DFT results

Crystal, Symmetry, System, Method, Remark, Result, lab value
monoclinic Y2LaN3, C2/m, hole transport, HSE06+SOC, -, S at carrier concentration 1e+18 cm⁻³ and T = 300 K 540 μV/K; S at carrier concentration 1e+19 cm⁻³ and T = 300 K 347 μV/K; S at carrier concentration 1e+20 cm⁻³ and T = 300 K 191 μV/K; S at carrier concentration 1e+21 cm⁻³ and T = 300 K 80 μV/K, -
Sc6RhAl2, P-62m, -, DFT (r2SCAN), -, saturation magnetization 0.15 T; spin polarisation at the Fermi level 37 %, -
tetragonal AlIr2Ti, I4/mmm, "Ir-site Ag, 1 out of 16", PET-OMat-S (machine-learned potential), -, energy of substitution 2.1 eV, -
hexagonal NiSmP, P63/mmc, -, DFT (r2SCAN), -, main component Vzz of the EFG tensor at Ni 5.84 ×10²¹ V/m²; ηQ(Ni) 0.00; unsigned quadrupole coupling constant (QCC) of Ni 22.9 MHz; highest nuclear quadrupole resonance frequency of nickel 11.4 MHz; main component Vzz of the EFG tensor at P -0.75 ×10²¹ V/m²; ηQ(P) 0.00, -
Na2FeInO4, P2/m, -, r2SCAN+SOC, -, MAE density 0.18 MJ/m³, -
orthorhombic Ag5CuSc6, Immm, -, DFT (r2SCAN), -, density of electronic states at εF 0.68 per eV per atom, -
triclinic Nb8Fe3MnO24, P1, -, r2SCAN+U, -, 300 K effective density of valence-band states NV 6.5e+20 cm^-3; ΔE to next VB (same spin) 0.01 eV; separation of the valence-band edges of the two spin channels 1.23 eV, -
trigonal Al3In3P2As4, P3m1, under biaxial strain of +0.75% in the (0001) plane, DFT (r2SCAN), -, theoretical band gap 1.0 eV, -
Mg2Hg2SSe3, P3m1, -, DFT (PBEsol), -, lowest Γ-point phonon frequency excluding acoustic modes (imaginary reported as negative) 18.72 cm^-1, -
B-tantalum(V) oxide, -, Ta-site Ce, r2SCAN with HSE06 band edges, -, unpaired electron number in the q = +1 state 0.00; unpaired electron number in the q = -1 state 0.00; unpaired electron number in the q = -2 state 1, -
CoNi4, R-3m, +2.4% uniaxial strain along [0001], DFT (PBEsol), -, lattice parameter a 2.434 Å; c-axis lattice parameter 30.75 Å; volumetric mass density 9.273 g/cm3; mean nearest-neighbour (NN) spacing 2.434 Å; minimum first-shell coordination distance d_min of Co 2.434 Å; distance from Co to its farthest first-shell neighbor 2.472 Å, -
rhombohedral Pt7Ni2LaCa2, R-3m, -, DFT (r2SCAN), -, platinum 5d occupation number per atom 9.1; centroid of the occupied Pt 5d PDOS (EF = 0) -3.51 eV, -
CsBi4Te6, C2/m, "+2% biaxial strain in the (100) plane, other dimensions held", HSEsol, -, theoretical band gap 0.8 eV, unstrained CsBi4Te6 (C2/m): band gap = 0.08 eV (approximate)
triclinic C6H8BaN6O8, P-1, -, r2SCAN+rVV10, -, [1−10]-direction electron mass 3.3 mₑ; electron effective mass at 10° from [110] 7.7 mₑ, -
rhombohedral SnP2S6, R3, -, r2SCAN+rVV10, -, atomic volume 23 Å³/atom, -
Mo2W5, R-3m, -, PET-MAD-S 1.6 (machine-learned potential), -, enthalpy of formation 0.0 eV per atom, -
tetragonal CdSiAs2 (110) on tetragonal MgGeP2 (110), -, -, r2SCAN+rVV10 with dielectric-dependent hybrid r2SCAN band edges, not checked against measurements, valence band offset ΔEv (positive if lower in the substrate) 0.68 eV; conduction band offset ΔEc (positive if lower in the substrate) -0.05 eV, -
aluminium nitride, -, -, hybrid DFT (HSE06), -, electron complexity factor (HSE06) 1; HSE06 electron effective mass along the lightest direction 0.30 mₑ; HSE06 electron effective mass along the heaviest direction 0.32 mₑ; min[E_CB2(k) − E_CB1(k)] for k near the CBM (HSE06) 2.51 eV; assured Fermi surface complexity factor for electrons from HSE06 1; assured HSE06 electron DOS effective mass 0.31 mₑ, -
tetragonal AlAu2AgTe4, I-42m, -, r2SCAN+rVV10, -, interband part of Im ε(ω) at a photon energy of 3 eV 3.6; interband part of Im ε(ω) at a photon energy of 5 eV 9.8, -
monoclinic ZnAu3Ag4, C2/m, -, DFT (r2SCAN), -, CIELAB lightness 93; a* -4; CIELAB yellow-blue coordinate b* 14; metric chroma C*ab 14, -
triclinic ScInAu2Se3S, P1, -, r2SCAN-L, -, effective mass of electrons 0.57 mₑ, -
CaV1.75Sc0.25O4, P21/c, random solid solution, hybrid DFT (HSE06), -, theoretical band gap 2.8 eV, -
GaAlBi2, I-42d, -, r2SCAN+rVV10, -, average partial charge on gallium by Bader partitioning 0.31 e; average partial charge on aluminum by Bader partitioning 1.53 e; average partial charge on bismuth by Bader partitioning -0.92 e, -
hexagonal BiSn2Rh3, P-62m, -, DFT (r2SCAN), -, enthalpy of formation -0.3 eV per atom, -
cubic lithium zinc phosphide, F-43m, "temperature: 300, mass of: Li, mass: 1.0", "Boltzmann equation in the hybrid HSE06, with Li's mass set to 1", -, "proportion of lattice thermal conductivity due to interband phonon tunnelling at 300 K (Boltzmann transport, HSE06, modified mass for one element) 1.00 %; relative contribution of four-phonon processes to the scattering of heat-carrying modes at 300 K, from the HSE06 Boltzmann transport equation with the atomic mass of one element modified 10.0 %; κL-weighted median phonon MFP at 300 K (HSE06 BTE, one element's atomic mass modified) 143.7 nm; a-axis lattice thermal conductivity at 300 K (BTE, HSE06, atomic mass of one element modified) 13.12 W/m-K; κL along b at 300 K (BTE, HSE06, one element's mass modified) 13.12 W/m-K; c-axis lattice thermal conductivity κl at T = 300 K from Boltzmann transport with the HSE06 hybrid functional and a modified mass for one element 13.12 W/m-K", -
orthorhombic AlSr3Sb3, Cmce, -, r2SCAN+SOC, "The undoped crystal's own electrons and holes change the coefficient by 10 μV/K or more up to 10¹⁹ per cm³ at 900 K, and the second set's often at heavier doping and lower temperature too. Those values hang on the gap, and on giving electrons and holes the same relaxation time. r2SCAN usually makes a gap too narrow. HSE06 gives these bands a gap of 0.83 eV", intrinsic electrical conductivity divided by the relaxation time at 300 K 3.4e-06 ×10¹⁸ per Ω m s; intrinsic electrical conductivity divided by the relaxation time at 600 K 0.0059 ×10¹⁸ per Ω m s; intrinsic electrical conductivity divided by the relaxation time at 900 K 0.092 ×10¹⁸ per Ω m s, -
half-Heusler PdYSb, -, "Sb-site Se, at the chemical potential limit most favorable to the defect", r2SCAN with HSE06 band edges, -, charge-state +1 formation energy (EF at the VB maximum) 1.22 eV; charge-state 0 formation energy (EF at the VB maximum) 1.63 eV, -
rhombohedral Ga4SiGe3O14, R-3m, lattice parameters set to In4SiGe3O14 values, DFT (r2SCAN), -, lowest Γ-point phonon frequency excluding acoustic modes (imaginary reported as negative) -168.0 cm^-1, -
Hf2Zr7Rh2, C2/m, -, DFT (r2SCAN), -, main component Vzz of the EFG tensor at Hf -11.6 ×10²¹ V/m²; ηQ(Hf) 0.90; unsigned quadrupole coupling constant (QCC) of Hf 947 MHz; highest nuclear quadrupole resonance frequency of hafnium 185 MHz; main component Vzz of the EFG tensor at Rh -8.38 ×10²¹ V/m²; ηQ(Rh) 0.30, -
La3YP4, Cmmm, -, r2SCAN+rVV10, -, plasma energy ħω_p 0.55 eV; RMS Fermi velocity 3.06 ×10⁵ m/s; ρ0λ product 553 ×10⁻¹⁶ Ω m²; plasma frequency along the direction where it is lowest 0.52 eV; maximum plasma frequency 0.59 eV; resistivity scaling figure of merit ρλ for the best axis 473 ×10⁻¹⁶ Ω m², -
orthorhombic Ca3Li4P4, Immm, -, DFT (r2SCAN), -, "κph,a (300 K, r2SCAN BTE) 6.05 W/m-K; r2SCAN lattice thermal conductivity κL in the b direction at 300 K from the phonon Boltzmann equation 4.06 W/m-K; κL along c at 300 K (r2SCAN-BTE) 3.37 W/m-K; mean free path above which phonons carry half of the heat at 300 K (Boltzmann transport, r²SCAN) 18.0 nm; κL (avg., isotopically pure, 300 K, r2SCAN-BTE) 4.60 W/m-K; Γ_4ph/Γ_total of heat-carrying phonons at 300 K (r2SCAN, BTE) 8.8 %", -
cubic Fe3Cr, Fm-3m, -, DFT (r2SCAN), -, spectral position of the reflectivity minimum 460 nm; reflectance at the dip 54 %, -